tetragonal ZrNi2B2 (space group I4/mmm)
functional: PBEsol
volume of the conventional unit cell: 101.4 Å³
number of atoms in the cell: 10

tetragonal BaAu2Bi2 (space group I4/mmm)
functional: r2SCAN+rVV10
volume of the unit cell (Z = 2): 284.9 Å³

rhombohedral Fe3Ni5 (space group R-3m)
functional: PET-OMat-S (machine-learned potential)
cell volume (hexagonal axes): 266.3 Å³
number of formula units Z: 3

monoclinic La2SiO4Se (space group P2/c)
functional: PBE
volume of the unit cell: 274.2 Å³
number of atoms in the cell: 16